Simulation summary

IrNiSi₂ (Pmn2₁, no. 31)
functional: r2SCAN+rVV10
cell volume: 105.2 Å³
number of atoms in the cell: 8

Pb₂MnTeO₆ (Fm-3m, no. 225)
functional: r2SCAN meta-GGA
unit cell volume (Z = 4): 528.0 Å³